Within r²SCAN, monostrontium ruthenate [P2_1/m] is found to have a Sr-site V_zz of -5.60 ×10²¹ V/m², a (V_xx − V_yy)/V_zz at the Sr site of 0.16, a size of the Sr NMR quadrupolar coupling C_Q of 41.3 MHz, a highest nuclear quadrupole resonance frequency of strontium of 6.87 MHz, a Ru-site V_zz of 4.27 ×10²¹ V/m² and a (V_xx − V_yy)/V_zz at the Ru site of 0.24.